Computed values

Compound; Space group; Case; Method; Result
Zr2Pt3; Cmcm; -; DFT (r2SCAN); "volume-normalized absorption cross section of a small nanosphere in water (400–700 nm) 10 μm²/μm³; volume-normalized absorption cross section of a small nanosphere in water (700–1350 nm) 7.8 μm²/μm³"
Y2Pd2Ga; Immm; -; DFT (r2SCAN); "elastic stiffness C44 13.9 GPa; elastic stiffness C55 25.9 GPa; elastic stiffness C66 50.8 GPa"
SrCaYBiO6; P-1; (001) surface, ending in SrCaO2 over O, from the bulk band edges; DFT (r2SCAN); surface ionization potential (IP) 5.01 eV
Ti2NiAl; P4/mmm; -; DFT (r2SCAN); "average net Bader charge per Ti atom 1.04 e; average net Bader charge per Ni atom -1.30 e; average net Bader charge per Al atom -0.79 e"